Simulation summary

rhombohedral Ca2BiTaO6 (R3, rhombohedral); derived from HSE06, and from the study of self-trapping (r2SCAN, with the carrier's self-interaction removed), with any spin-orbit correction; theoretical bandgap with any SOC correction, minus the depth of the hole polaron level 1.87 eV